DFT results

Calculations on Cu$_2$HfS$_3$ in C2/m, no. 12 with r2SCAN meta-GGA yield a bulk modulus B$_0$ of 55 GPa.
Calculations on YAl$_2$CNO in R-3m, no. 166 (using the ScAl$_2$CNO cell parameters) with HSE06 hybrid DFT yield a calculated direct gap E$_g$,dir of 1.779 eV.
With MS1, we obtain for TiNi$_2$ in Fd-3m, no. 227 an average DOS within approximately ±0.2 eV of the Fermi level of 1.064 states/eV per atom.
With r2SCAN meta-GGA, we obtain for AgF in Pmmn, no. 59 a resistivity–mean free path product along the worst axis of 545 ×10⁻¹⁶ Ω m².